Task: estimate the r²SCAN result for monoclinic ZrO₂ in No. 14 (species: Mg, start: crystal).
Answer: energy released on reaction with solid magnesium 0.53 eV per Mg atom and relative mass increase Δm/m0 for the first Mg uptake step 19.7 %